Formula, Space group, Method, Remark, Result
Ti3F6Br4Cl2, C2/m, PBE+D3(BJ), -, unit-cell volume 724.2 Å³; number of atoms in the cell 30
LaPO4, P21/c, DFT-r2SCAN, -, volume of the unit cell (Z = 4) 307.9 Å³
AuY3Zn2, No. 164, DFT-PBEsol, -, unit-cell volume 132.2 Å³; number of formula units Z 1; volume per atom 22.03 Å³
RuRh, P4/mmm, DFT-PBEsol, -, unit cell volume (Z = 1) 26.81 Å³
Na3GaI4, I4/mmm, DFT (LDA), -, volume of the unit cell 496.7 Å³; number of atoms in the cell 16; volume per atom 31.04 Å³
La2TiBiO6, P4/mmm, MACE-MPA-0 (machine-learned potential), -, unit cell volume 150.1 Å³; number of atoms in the cell 10; volume per atom 15.01 Å³
BiLiMn, No. 129, r2SCAN+rVV10, -, cell volume V 142.5 Å³; number of atoms in the cell 6
Ta2Nb2CN3, Pmm2, PET-OMat-S (machine-learned potential), -, conventional cell volume 89.36 Å³; number of atoms in the cell 8
Ni3Ga, Pm-3m, DFT-r2SCAN, -, conventional cell volume (Z = 1) 44.32 Å³; volume per atom 11.08 Å³
LaScZn2, No. 123, DFT-HSE06, -, unit cell volume (Z = 1) 90.74 Å³
MgPd2Pt5, No. 139, DFT-r2SCAN, -, conventional cell volume (16 atoms) 241.8 Å³
Co3NiAl4, R3, DFT-PBEsol, -, unit-cell volume (hexagonal axes) 286.0 Å³; number of formula units Z 3
CO6SnZn2, No. 11, r2SCAN+rVV10, -, conventional cell volume 221.2 Å³; number of formula units Z 2
Mo11W, No. 71, DFT-r2SCAN, -, unit cell volume (24 atoms) 377.3 Å³
Al2AsIn2PSb2, No. 8, r2SCAN+SOC, -, conventional cell volume 448.0 Å³; number of formula units Z 2; volume per atom 28.00 Å³
SbTe3, R-3m, r2SCAN+rVV10, -, "conventional cell volume (hexagonal axes, Z = 3) 375.4 Å³"
thorite (O4SiTh), -, DFT-r2SCAN, -, volume of the unit cell 323.8 Å³; number of formula units Z 4
Cs2TaOBrCl4, I4mm, DFT (LDA), -, unit cell volume (Z = 2) 485.9 Å³
CdZnGeSe4, I-4, DFT-PBEsol, -, unit cell volume 346.2 Å³; number of formula units Z 2
MgPdPtSi, No. 47, mBEEF, -, cell volume V 56.32 Å³; number of formula units Z 1
CuO2Zn, No. 12, r2SCAN+D3(BJ), -, unit cell volume (16 atoms) 149.7 Å³; volume per atom 9.358 Å³
SiSn, No. 194, DFT-PBEsol, -, volume of the unit cell 214.6 Å³; number of atoms in the cell 8; volume per atom 26.82 Å³
Ag5Li, No. 47, GAM, doubtful: it relaxed to a cell whose proportions differ from the given one's by over 8%, volume of the conventional unit cell 114.5 Å³; number of formula units Z 1
Be5Cu2Ni5Zn2, No. 123, DFT-r2SCAN, -, unit cell volume (14 atoms) 136.1 Å³; volume per atom 9.720 Å³
At3CsK2, No. 164, PET-MAD-S 1.6 (machine-learned potential), -, cell volume V 325.3 Å³; number of formula units Z 1
RuSiZr, No. 189, revTPSS, -, unit cell volume (Z = 3) 141.2 Å³; volume per atom 15.69 Å³
CsNa3Se6, Cm, DFT-PBEsol, -, cell volume 545.6 Å³; number of formula units Z 2; volume per atom 27.28 Å³
Sr2HgGe, Fm-3m, DFT-r2SCAN, -, volume of the conventional unit cell 475.4 Å³; number of formula units Z 4
Cs2Rb2KCuP2, R-3m, MACE-MPA-0 (machine-learned potential), -, "unit cell volume (hexagonal axes, 24 atoms) 836.4 Å³"
CoFeLi2O4, No. 166, PET-OMat-S (machine-learned potential), -, "unit-cell volume (hexagonal axes, 24 atoms) 201.5 Å³"
N4WZr2, No. 11, DFT-r2SCAN, -, cell volume (14 atoms) 175.1 Å³
IrMn3Ni2Si6, No. 12, SevenNet-0 (machine-learned potential), -, conventional cell volume 277.1 Å³; number of formula units Z 2